Q: What does DFT-PBE give for LaGaIn$_2$O$_6$ (#146) (remark: doubtful)?
A: The hole effective mass m$_h$* harmonically averaged over directions is 3.074 mₑ.